First-principles data

PdIn4 (I4/mmm); r²SCAN; interband ε2 (0.5 eV) 69; interband ε2 (0.75 eV) 41; interband ε2 (1 eV) 36; interband ε2 (1.25 eV) 27; interband ε2 (1.5 eV) 28; interband ε2 (2 eV) 20
CaTi2IrO8 (Cmmm); r²SCAN; bulk modulus 192 GPa